formula; space group; method; remark; result
SrCa3Ge4O12; Pm, monoclinic; SevenNet-l3i5 (machine-learned potential); -; "unit-cell volume 220.3 Å³; number of formula units Z 1; volume per atom 11.01 Å³"
CdZnSe2; P3m1; PET-MAD-S 1.6 (machine-learned potential); -; "unit-cell volume 102.8 Å³; number of atoms in the cell 4"
BiN2F5; Immm, orthorhombic; HSE06+D3; doubtful: two programs disagree under rev-vdW-DF2; "unit-cell volume 294.3 Å³; number of atoms in the cell 16"
PbSnS2; Pm; vdW-DF3-opt2; -; unit-cell volume (Z = 1) 100.2 Å³
AgCu2AsO4; Pmn21; MACE-MPA-0 (machine-learned potential); -; "unit-cell volume 211.6 Å³; number of formula units Z 2"
Sc2Hf3Ti7N12; P4/mmm; r²SCAN; -; "unit-cell volume (24 atoms) 249.1 Å³; volume per atom 10.38 Å³"
KLiVCl6; C2; r2SCAN+U+rVV10; -; "unit-cell volume (Z = 2) 461.5 Å³; volume per atom 25.64 Å³"
SrHfO3; Imma; GGA-PBE; -; "unit-cell volume 278.0 Å³; number of atoms in the cell 20"
CsZnP; P-6m2, hexagonal; optB88-vdW; -; "unit-cell volume (Z = 1) 84.65 Å³; volume per atom 28.22 Å³"
Nb3HfO8; Immm; MACE-MPA-0 (machine-learned potential); -; "unit-cell volume 596.4 Å³; number of atoms in the cell 48; volume per atom 12.42 Å³"
Al4GeC4; P6_3mc, hexagonal; r2SCAN+rVV10; -; "unit-cell volume 207.5 Å³; number of atoms in the cell 18"
Li4Mg3Hg2; C2/m, monoclinic; r²SCAN; -; "unit-cell volume 350.5 Å³; number of formula units Z 2"
Mg2ZnBe3As3H3; R3; r²SCAN; -; "unit-cell volume (hexagonal axes) 492.3 Å³; number of atoms in the cell 36; volume per atom 13.67 Å³"
Sc4InAl2GaN8; P2/m, monoclinic; GGA-PBEsol; -; "unit-cell volume 167.9 Å³; number of formula units Z 1"
Sc4Sb2PS; P4/mmm, tetragonal; r²SCAN; -; "unit-cell volume 176.4 Å³; number of atoms in the cell 8"
SrGa4Se7; Pmn21; r2SCAN+rVV10; -; "unit-cell volume (Z = 2) 625.0 Å³; volume per atom 26.04 Å³"
B1 LiF; -; PET-OMat-S (machine-learned potential); -; "unit-cell volume 66.97 Å³; number of formula units Z 4"
Cd2Zn3Se3Te2; Cm; GGA-PBEsol; -; "unit-cell volume 535.2 Å³; number of atoms in the cell 20"
TaPd2Al; P4/mmm, tetragonal; HSE; -; "unit-cell volume 60.18 Å³; number of atoms in the cell 4"
Ni3Cu; P4/mmm, tetragonal; r²SCAN; -; unit-cell volume (4 atoms) 42.86 Å³
Nb6Cr2Sn; Imm2, orthorhombic; PET-MAD-S 1.6 (machine-learned potential); -; unit-cell volume (18 atoms) 305.7 Å³
MnCr2NbO8; Imm2, orthorhombic; r2SCAN+U; -; "unit-cell volume 242.9 Å³; number of formula units Z 2"
Ca2PdAuP2; P-6m2, hexagonal; rVV10; -; unit-cell volume (6 atoms) 126.1 Å³
NaLiSrBr4; Cm, monoclinic; r2SCAN+D3(BJ)-ATM; -; unit-cell volume (Z = 2) 427.9 Å³